Computed values

r²SCAN+rVV10 run on C₁₁H₁₂N₂OS (space group P1̄, no. 2) finished: dE_g/dP = -111 meV/GPa, theoretical band gap volume deformation potential = 1.37 eV, theoretical volume deformation potential of the minimum direct band gap = 0.98 eV, bulk modulus = 12.3 GPa
DFT-r2SCAN run on CaAl₂C₂ (space group P3̄m1, no. 164) finished: dE_g/dP = 3.0 meV/GPa, theoretical band gap volume deformation potential = -0.40 eV, theoretical volume deformation potential of the minimum direct band gap = -1.15 eV, bulk modulus = 132 GPa